Calculated properties

Task: estimate the HSE06 + spin-orbit coupling result for valence-band holes in TaInSr2O6 in Fm-3m.
Answer: Seebeck coefficient (1e+18 cm⁻³ doping, 300 K) 732 uV/K, Seebeck coefficient (1e+19 cm⁻³ doping, 300 K) 534 uV/K, Seebeck coefficient (1e+20 cm⁻³ doping, 300 K) 338 uV/K and Seebeck coefficient (1e+21 cm⁻³ doping, 300 K) 161 uV/K

Q: What does r2SCAN give for Au8La2Ca in C2/m?
A: The reflectance at 450 nm is 43 %, the reflectance at 550 nm is 54 %, the reflectance at 633 nm is 60 % and the reflectance at 650 nm is 61 %.

Q: What does HLE17 give for Ni4PtIrSi6 in Pmm2?
A: The theoretical band-gap energy is 0.00 eV.

Q: What does r2SCAN give for Cu2Hf3Ge3 in Cmcm?
A: The maximum ρλ over the transport axes is 22.5 ×10⁻¹⁶ Ω m².

Task: estimate the PBEsol result for In2TlCsCl4 in P2/m (remark: without LO-TO splitting).
Answer: top zone-centre optical mode 157 cm⁻¹

Q: What does r2SCAN with HSE06 band edges give for a Zn substitutional on In in indium nitride?
A: The (-/0) CTL above the VBM is 0.09 eV and the (-/0) CTL below the CBM is 0.59 eV.

Q: What does r2SCAN give for In3Sn4O12 in R3?
A: The net magnetization is 0.00 μB per atom.

Q: What does MACE-MPA-0 (machine-learned potential) give for NiLaP in I41md (remark: without LO-TO splitting)?
A: The top zone-centre optical mode is 279 cm⁻¹.

Task: estimate the HSE06 result for PtSrF6 in Fm-3m.
Answer: theoretical direct gap Eg,dir 4.923 eV

Task: estimate the r2SCAN with HSE06 band edges result for a Te substitutional on As in MgAs4 in P41212 (8b site (0.02, 0.9, 0.13)) (remark: further charges may be stable).
Answer: (0/+) CTL above the VBM 1.26 eV and (0/+) CTL below the CBM 0.21 eV

Task: estimate the r2SCAN result for IrRh2MgO6 in R3.
Answer: bulk/shear modulus ratio 2.42, vl 6.44 km s⁻¹, transverse sound velocity 3.32 km s⁻¹, average acoustic velocity 3.72 km s⁻¹, θD 505 K and lower limit of lattice thermal conductivity 1.5 W/m-K

Q: What does HSE06 give for Sr3Ti2MoO9 in C2/m?
A: The largest magnitude of the magnetisation integrated over one Mo-centred atomic sphere is 0.96 μ_B.

Task: estimate the r2SCAN result for Sr3PtAu in Cmmm.
Answer: ε″ (interband, 0.5 eV) 50, ε″ (interband, 0.75 eV) 32, ε″ (interband, 1 eV) 26, ε″ (interband, 1.25 eV) 20, ε″ (interband, 1.5 eV) 16 and ε″ (interband, 2 eV) 9.7

Task: estimate the r2SCAN with HSE06 band edges result for a F substitutional on O in MoWO6 in Amm2 (Wyckoff position 4d (0, 0.25, 0.8), growth conditions most favorable for the defect) (remark: further charges may be stable).
Answer: formation energy (EF = Eg/2) -0.96 eV

Task: estimate the r2SCAN with HSE06 band edges result for a Cl substitutional on O in scheelite lanthanum niobate (defect formation energy minimized over growth conditions) (remark: further charges may be stable).
Answer: E_f(q = 0, EF = E_VBM) 2.17 eV

Q: What does r2SCAN give for CrVB4 in P6/mmm?
A: The DOS at the Fermi level is 0.32 per eV per atom.